First-principles data

When a bilayer with Mo<sub>0.75</sub>W<sub>0.25</sub>Te<sub>2</sub> on top of PtSeS is calculated with r2SCAN+rVV10 with HSE06 band edges (remark: this method failed a lab check: barrier for holes), the hole barrier from the lower sheet into the upper is -1.57 eV. We ran r2SCAN+rVV10 with HSE06 band edges on rubidium-site barium in Rb<sub>3</sub>Ac<sub>2</sub>BiS<sub>6</sub> (C2/m, #12) (Wyckoff site 4g, x = 0, y = 0.33, z = 0) (remark: further charges may be stable) and found that its zero phonon line (hole capture at charge -1) is 2.94 eV, its relaxation energy (hole capture at charge -1) is 0.72 eV, its mean phonon energy (hole capture at charge -1) is 17 meV, its lower bound on the Huang Rhys factor (hole capture at charge -1) is 41.5, its classical barrier to nonradiative capture (hole capture at charge -1) is 1.73 eV and its emission peak if radiative (hole capture at charge -1) is 2.23 eV. When a (010)-oriented surface of MgCdZnSe<sub>3</sub> (Imm2, #44) (film thickness 8.3 Å) is calculated with r²SCAN, the surface energy is 0.42 J/m2. We ran r²SCAN on Zr<sub>2</sub>MnIr<sub>3</sub> (R-3m, #166) and found that its states at Fermi level with spin-orbit coupling is 0.77 per eV per atom and its cohesive energy with spin-orbit coupling is 6.40 eV/atom.